DFT results

Calculations on Pb2HgCrO6 (P-1, #2) with r2SCAN+rVV10 yield a mean on-site force constant Φii of Pb of 116 N/m, a mean on-site force constant Φii of Hg of 239 N/m, a mean on-site force constant Φii of Cr of 966 N/m and a mean on-site force constant Φii of O of 217 N/m.
With r2SCAN+rVV10, we obtain for Cu2MnSiTe4 (I-42m, #121) a mean on-site force constant Φii of Cu of 72 N/m, a mean on-site force constant Φii of Mn of 88 N/m, a mean on-site force constant Φii of Si of 171 N/m and a mean on-site force constant Φii of Te of 131 N/m.
With r2SCAN meta-GGA, we obtain for dibasic sodium phosphate (Na2HPO4) (P21/c, #14) a mean on-site force constant Φii of Na of 55 N/m, a mean on-site force constant Φii of H of 184 N/m, a mean on-site force constant Φii of P of 1038 N/m and a mean on-site force constant Φii of O of 357 N/m.
Calculations on K2Mn(SeO3)2 (R-3m, #166) with r2SCAN+U yield a mean on-site force constant Φii of K of 37 N/m, a mean on-site force constant Φii of Mn of 122 N/m, a mean on-site force constant Φii of Se of 588 N/m and a mean on-site force constant Φii of O of 211 N/m.
With r2SCAN+rVV10, we obtain for Ag2BeSnSe4 (I-42m, #121) a mean on-site force constant Φii of Ag of 53 N/m, a mean on-site force constant Φii of Be of 98 N/m, a mean on-site force constant Φii of Sn of 178 N/m and a mean on-site force constant Φii of Se of 124 N/m.
Calculations on Na3GeTe3 (P21/c, #14) with r2SCAN+rVV10 yield a mean on-site force constant Φii of Na of 22 N/m, a mean on-site force constant Φii of Ge of 178 N/m and a mean on-site force constant Φii of Te of 73 N/m.
With r2SCAN+rVV10, we obtain for Ta3SBr7 (Cm, #8) a mean on-site force constant Φii of Ta of 298 N/m, a mean on-site force constant Φii of S of 222 N/m and a mean on-site force constant Φii of Br of 108 N/m.
Calculations on Ca(H2PO4)2·H2O (P-1, #2) with r2SCAN+rVV10 yield a mean on-site force constant Φii of Ca of 132 N/m, a mean on-site force constant Φii of H of 229 N/m, a mean on-site force constant Φii of P of 1066 N/m and a mean on-site force constant Φii of O of 433 N/m.
Calculations on BaMg2Si2O7 (C2/c) with r2SCAN meta-GGA yield a mean on-site force constant Φii of Ba of 85 N/m, a mean on-site force constant Φii of Mg of 198 N/m, a mean on-site force constant Φii of Si of 759 N/m and a mean on-site force constant Φii of O of 302 N/m.
Calculations on Na3WO4F (Pnma, #62) with r2SCAN meta-GGA yield a mean on-site force constant Φii of Na of 57 N/m, a mean on-site force constant Φii of W of 1090 N/m, a mean on-site force constant Φii of O of 273 N/m and a mean on-site force constant Φii of F of 79 N/m.
With r2SCAN+rVV10, we obtain for InAl2As3 (Cc, #9) a mean on-site force constant Φii of In of 140 N/m, a mean on-site force constant Φii of Al of 158 N/m and a mean on-site force constant Φii of As of 170 N/m.
With r2SCAN meta-GGA, we obtain for SrSiF (R-3m, #166) a mean on-site force constant Φii of Sr of 107 N/m, a mean on-site force constant Φii of Si of 132 N/m and a mean on-site force constant Φii of F of 70 N/m.
Calculations on 9R-BaMnO3 (R-3m) with r2SCAN+U yield a mean on-site force constant Φii of Ba of 102 N/m, a mean on-site force constant Φii of Mn of 430 N/m and a mean on-site force constant Φii of O of 186 N/m.
With r2SCAN meta-GGA, we obtain for Be2(BO3)F (R-3c, #167) a mean on-site force constant Φii of Be of 285 N/m, a mean on-site force constant Φii of B of 691 N/m, a mean on-site force constant Φii of O of 434 N/m and a mean on-site force constant Φii of F of 163 N/m.
With r2SCAN meta-GGA, we obtain for SrSc4Si5O17 (P21/m, #11) a mean on-site force constant Φii of Sr of 95 N/m, a mean on-site force constant Φii of Sc of 259 N/m, a mean on-site force constant Φii of Si of 735 N/m and a mean on-site force constant Φii of O of 315 N/m.
Calculations on LuSn2 (Cmcm, #63) with r2SCAN meta-GGA yield a mean on-site force constant Φii of Lu of 95 N/m and a mean on-site force constant Φii of Sn of 86 N/m.